First-principles data

r2SCAN+U predicts that ZnMnCr2O6 (R3) (at 600 K) has a frequency below which heat is carried (50%) of 81 cm-1 and a frequency below which heat is carried (90%) of 246 cm-1.
r2SCAN+rVV10 predicts that Ca₃Te₂S (P-3m1, #164) has a distance to the next valence band of 0.00 eV.
r²SCAN gives Na[B(OH)₃][B₃O₃F₂(OH)₂] (P-1, #2) a mean Bader charge (Na) of 0.92 e, a mean Bader charge (H) of 0.65 e, a mean Bader charge (B) of 2.44 e, a mean Bader charge (O) of -1.52 e and a mean Bader charge (F) of -0.87 e.
HSE06 + spin-orbit coupling predicts that the interface of InₓAl₁₋ₓP (x = 0.875) with InAs₁₋ₓPₓ (x = 0.625) grown on InP(001) has an electron barrier from the first layer into the second of -0.342 eV, a hole barrier from the first layer into the second of -0.275 eV, a calculated first layer's gap of 1.57 eV and a calculated second layer's gap of 0.956 eV.
r²SCAN gives TiNbRhAu (P4mm, #99) a states at Fermi level with spin-orbit coupling of 1.00 per eV per atom.
r2SCAN with HSE06 band edges predicts that a Sr-site vacancy in Sr₂BN₂F (Pnma, #62) (site 4c at 0.18 0.25 0.52, in the growth that favours it most) (remark: further charges may be stable) has a formation energy with Fermi level at valence band top (charge +2) of 5.52 eV, a formation energy with Fermi level at valence band top (charge -1) of 5.70 eV and a formation energy with Fermi level at valence band top (charge -2) of 6.96 eV.
r2SCAN+rVV10 with HSE06 band edges predicts that a Mg-on-Al substitution in CdAlSbTe (R3m, #160) (in the growth that favours it most) has a formation energy with Fermi level in mid gap of 0.47 eV.
vdW-DF3-opt1 predicts that a Mn-on-Ni substitution (6-fold site) in Ti₄Ni₇Ge₆ (Im-3m, #229) (1 in 14) has a density of states within about 0.4 eV of the Fermi level of 0.814 states/eV per atom.